When stannite-type CuZn2InSe4 is calculated with ensemble Monte Carlo (on r2SCAN's valleys corrected by HSE06), the drop in electron drift velocity from its peak to its value at twice the peak field is 32 %, the maximum of the electron velocity–field curve is 1.78 10⁷ cm/s, the electric field to reach 90% of the maximum electron drift velocity is 12 kV/cm, the electron drift mobility in the field direction from Monte Carlo simulation is 1600 cm²/Vs, the electric field at peak electron drift velocity is 16 kV/cm and the mean electron energy ⟨E⟩ (F = 100 kV/cm) is 0.904 eV.